Computed values

## CeRbTe2 (space group R-3m, No. 166)
PBEsol results
unit cell volume (hexagonal axes): 462.2 Å³
number of atoms in the cell: 12
volume per atom: 38.52 Å³

## Cu2Ba2TeSe2 (space group P-1, No. 2)
PET-OMat-S+D3(BJ) (machine-learned potential) results
unit cell volume: 192.5 Å³
number of atoms in the cell: 7

## YRhGe (space group Pnma)
r2SCAN results
unit cell volume (Z = 4): 224.4 Å³

## YMnCuAs2 (space group I-4m2)
r2SCAN results
remark: not the ground state; doubtful: it relaxed to a cell whose proportions differ from the given one's by over 8%
unit cell volume (10 atoms): 184.6 Å³

## Hg2Ag7 (space group P-3m1, No. 164)
r2SCAN results
unit cell volume (9 atoms): 168.1 Å³
volume per atom: 18.68 Å³

## GaAgBr4 (space group I4_1/a, No. 88)
r²SCAN+rVV10 results
unit cell volume: 727.7 Å³
number of atoms in the cell: 24
volume per atom: 30.32 Å³

## InCr2Si (space group Amm2, No. 38)
r2SCAN results
unit cell volume (24 atoms): 438.0 Å³
volume per atom: 18.25 Å³

## Y2NiO4 (space group I4/mmm, No. 139)
PBEsol results
remark: doubtful
unit cell volume: 160.6 Å³
number of atoms in the cell: 14
volume per atom: 11.47 Å³

## AlPt3 (space group I4/mmm, No. 139)
PBEsol results
unit cell volume (8 atoms): 117.8 Å³

## Sn5Au4Mg (space group R3m, No. 160)
r2SCAN results
unit cell volume (hexagonal axes, 30 atoms): 705.6 Å³
volume per atom: 23.52 Å³

## Ni4PtFe (space group P2/m, No. 10)
r2SCAN results
unit cell volume (Z = 1): 70.10 Å³
volume per atom: 11.68 Å³

## Ti2CdC (space group P63/mmc)
rSCAN results
unit cell volume: 119.5 Å³
number of atoms in the cell: 8

## IrPSe (space group P2_13, No. 198)
r2SCAN results
unit cell volume: 198.1 Å³
number of formula units Z: 4

## LiAg7 (space group Fm-3m)
PBE results
unit cell volume (32 atoms): 560.1 Å³

## V4SrCs2O12 (space group P4/mmm, No. 123)
PBE+U results
unit cell volume (Z = 1): 365.8 Å³
volume per atom: 19.25 Å³

## AlGa3Ca2 (space group Cm, No. 8)
r2SCAN results
unit cell volume: 255.4 Å³
number of formula units Z: 2

## Sn5GeSi10 (space group P2, No. 3)
LDA results
unit cell volume (16 atoms): 384.5 Å³
volume per atom: 24.03 Å³

## Sr7ScRh8Te8O48 (space group C2)
r2SCAN results
unit cell volume (Z = 2): 1966 Å³

## YGa2BN4 (space group P3m1, No. 156)
r²SCAN+rVV10 results
unit cell volume: 86.07 Å³
number of atoms in the cell: 8

## PuFe2Si2 (space group I4/mmm)
PBEsol results
remark: not the ground state
unit cell volume (Z = 2): 143.9 Å³
volume per atom: 14.39 Å³

## FeAcN2 (space group P3_121, No. 152)
r2SCAN results
unit cell volume: 190.0 Å³
number of formula units Z: 3
volume per atom: 15.83 Å³

## Hf2S (space group P6_3/mmc, No. 194)
MACE-MPA-0 (machine-learned potential) results
unit cell volume: 117.6 Å³
number of atoms in the cell: 6
volume per atom: 19.60 Å³

## Nb2Hf2Ge2C3 (space group P-3m1, No. 164)
r2SCAN results
unit cell volume: 125.8 Å³
number of formula units Z: 1

## Mo3Ta5 (space group C2/m, No. 12)
PET-MAD-S 1.6 (machine-learned potential) results
unit cell volume: 274.9 Å³
number of formula units Z: 2